Calculated properties

crystal, theory, remark, barrier height Φ_Bn [eV], barrier height Φ_Bp [eV]
InAlAs₂(001)/ScGa₂ interface, r2SCAN with HSE06 band edges, this method failed its lab check, 0.37, 0.99